Sr3CaAs2N in No. 71 was studied in r2SCAN+rVV10, where its nearest neighbours (Ca–N) equals 2.37 Å, its nearest neighbours (Sr–N) equals 2.41 Å and its nearest neighbours (Sr–As) equals 3.16 Å. K2Na3P3O10 in C2/c was studied in DFT-HSE06, where its computed band gap equals 6.3 eV. C24H34N4O6 in No. 2 was studied in r2SCAN+rVV10, where its electron effective mass equals 3.20 electron masses. Ti3Nb13 in Amm2 was studied in DFT-r2SCAN, where its resistivity times mean free path along worst axis equals 6.14 ×10⁻¹⁶ Ω m². Sr2ZnPbS4 in P2/m was studied in DD-r2SCANH, where its computed band gap equals 2.8 eV. Pr incorporated on the Cu sublattice in kesterite Cu2ZnSnSe4 (Wyckoff position 2a at (0, 0, 0), chemical potentials most favourable to the defect) was studied in r2SCAN with HSE06 band edges (remark: further charges may be stable), where its formation energy with Fermi level in mid gap equals 2.39 eV. Cu2GeS2Se in No. 44 was studied in DFT-PBEsol, where its density of states within about 0.2 eV of the Fermi level equals 0.061 states/eV per atom. C10H16O2 in No. 4 was studied in r2SCAN+rVV10, where its energy above hull equals 137 meV/atom, its cohesive energy equals 4.52 eV/atom and its density equals 1.30 g/cm³. Within HSE03, Si4GeC3 in P-43m is found to have a computed band gap of 0.0 eV. Within DFT-r2SCAN, the (01-15) surface of Ca2Ag17 in No. 166 is found to have a surface energy of 0.9 J/m². Sr2MgSe3 in No. 71 (same cell size and shape as Ca2MgSe3) was studied in revM06, where its computed band gap equals 4.3 eV. Hf3TiZn2 in P4mm was studied in DFT-r2SCAN, where its computed band gap with spin-orbit coupling equals 0.00 eV. Sr2LaInO in No. 123 was studied in r2SCAN+rVV10, where its permittivity at 633 nm (ε1) equals 0.24 and its permittivity at 633 nm (ε2) equals 16. Within DFT-r2SCAN, NiPt2Zn4 in No. 166 is found to have a plasma frequency of 6.02 eV, a rms Fermi velocity of 7.53 ×10⁵ m/s, a resistivity times mean free path of 10.5 ×10⁻¹⁶ Ω m², a lowest plasma frequency of 5.48 eV, a highest plasma frequency of 6.28 eV and a resistivity times mean free path along best axis of 9.60 ×10⁻¹⁶ Ω m². NiInSn3 in No. 12 was studied in DFT-r2SCAN, where its plasma frequency equals 4.05 eV, its rms Fermi velocity equals 6.64 ×10⁵ m/s, its resistivity times mean free path equals 21.4 ×10⁻¹⁶ Ω m², its lowest plasma frequency equals 3.70 eV, its highest plasma frequency equals 4.42 eV and its resistivity times mean free path along best axis equals 18.8 ×10⁻¹⁶ Ω m². Within DFT (LDA), the (010) surface of YRhGa in No. 62 (4.3-Å-thick slab) (remark: doubtful: it includes the strain energy of another functional's geometry) is found to have a surface energy of 1.7 J/m².